DFT results

[r²SCAN] InB4Sb5 (Imm2): unit cell volume = 416.0 Å³, number of formula units Z = 2
[r²SCAN+rVV10] In2ZrF6 (C2/m): unit cell volume = 327.8 Å³, number of formula units Z = 2, volume per atom = 18.21 Å³
[r²SCAN] Pd5Cu2Au (I4/mmm): unit cell volume = 231.2 Å³, number of atoms in the cell = 16
[r²SCAN+rVV10] BiScSe3 (P21/m): unit cell volume = 273.6 Å³, number of formula units Z = 2, volume per atom = 27.36 Å³
[r²SCAN] YbH3 (Fm-3m): unit cell volume (Z = 4) = 129.3 Å³
[r²SCAN] EuAgW2O8 (C2/m): unit cell volume = 627.4 Å³, number of formula units Z = 4, volume per atom = 13.07 Å³
[PBE] V4C3 (R-3m): unit cell volume (hexagonal axes, 21 atoms) = 206.0 Å³, volume per atom = 9.810 Å³
[r²SCAN] CsCd4As3 (R-3m): unit cell volume (hexagonal axes, Z = 3) = 680.2 Å³, volume per atom = 28.34 Å³
[r²SCAN+rVV10] Ca15GeSe6S10 (Im-3m): unit cell volume = 1519 Å³, number of atoms in the cell = 64, volume per atom = 23.74 Å³
[LAK] In4Sb3N (P-43m): unit cell volume (Z = 1) = 248.3 Å³
[r²SCAN] Pd4AuIn3 (P4/mmm): unit cell volume (Z = 1) = 137.4 Å³
[r²SCAN+rVV10] hexagonal BaBr2: unit cell volume = 300.6 Å³, number of atoms in the cell = 9, volume per atom = 33.40 Å³